MgVSiO5 (P1); DFT-HSE06; magnitude of the largest V magnetic moment within atomic spheres: 0.74 μB